{"formula": "Hg2GeTe4", "sg": "I-4, no. 82", "xc": "r2SCAN", "magnetic moment per formula unit [μB]": 0.00}
{"formula": "TiLiO2", "sg": "P-4m2, no. 115", "xc": "r2SCAN", "magnetic moment per formula unit [μB]": 0.2}
{"formula": "Be5Si2N6", "sg": "Pmm2, no. 25", "xc": "HSE06", "magnetic moment per formula unit [μB]": 0.00}
{"formula": "orthorhombic perovskite VCaO3", "xc": "r2SCAN", "magnetic moment per formula unit [μB]": 1.0}
{"formula": "CoRuBaO6", "sg": "P-31m, no. 162", "xc": "BEEF-vdW", "remark": "another spin order may be lower", "magnetic moment per formula unit [μB]": 1.77}
{"formula": "In2AgAsTe2", "sg": "I-4m2, no. 119", "xc": "r²SCAN+rVV10", "magnetic moment per formula unit [μB]": 0.00}
{"formula": "Ru2CoCuAl4", "sg": "P4mm", "xc": "HSE06", "remark": "another spin order may be lower", "magnetic moment per formula unit [μB]": 0.98}
{"formula": "TaZrYN2", "sg": "P4/nmm, no. 129", "xc": "r2SCAN", "magnetic moment per formula unit [μB]": 0.00}